BaAg$_6$Sn$_2$ (space group P4/mmm) / r2SCAN+rVV10 / net magnetic moment 0.00 μB per formula unit
YScSe$_3$ (space group Cmcm) / r2SCANh / net magnetic moment 0.00 μB per formula unit
SrCaPd$_2$N$_2$ (space group Pmmm) / r2SCAN+rVV10 / net magnetic moment 0.00 μB per formula unit
Ni$_8$In (space group I4/mmm) / GGA-PBEsol / net magnetic moment 3.15 μB per formula unit
Ag2CeGa (space group Fm-3m) / GGA-PBEsol (remark: another spin order may be lower) / net magnetic moment 0.58 μB per formula unit
Fe$_2$PtNi$_9$ (space group P4/mmm) / r²SCAN (remark: another spin order may be lower) / net magnetic moment 12.78 μB per formula unit
ScAl$_3$O$_6$ (space group R3) / r²SCAN / net magnetic moment 0.00 μB per formula unit
CaLa2Cu6 (space group P6/mmm) / r²SCAN / net magnetic moment 0.00 μB per formula unit
defect chalcopyrite HgAl2Se4 (space group I-4) / HSE / net magnetic moment 0.00 μB per formula unit
MgMnSn (space group P4/nmm) / PBEsol+SOC (remark: other calculations of this phase find no net moment) / net magnetic moment 3.38 μB per formula unit
K$_2$ZnPF (space group P6$_3$/mmc) / r2SCAN+rVV10 / net magnetic moment 0.00 μB per formula unit
AuRuF$_7$ (space group P$\bar{1}$) / r2SCAN+rVV10 / net magnetic moment 0.00 μB per formula unit